Simulation summary

When Ga2BiSe4 (P4/nnc) is calculated with r²SCAN+rVV10 and r²SCAN, the strongest infrared line is 243 cm-1, the strongest infrared line's intensity is 561 km/mol, the total infrared intensity is 1742 km/mol and the highest polar longitudinal frequency is 296 cm-1.
We ran r²SCAN+rVV10 on LaNaK2Br6 (P21/c) and found that its quadrupole coupling size (Na) is 0.394 MHz, its highest NQR line (Na) is 0.204 MHz, its field gradient Vzz (La) is 1.29 ×10²¹ V/m², its field gradient's asymmetry (La) is 0.90, its quadrupole coupling size (La) is 6.41 MHz and its highest NQR line (La) is 1.25 MHz.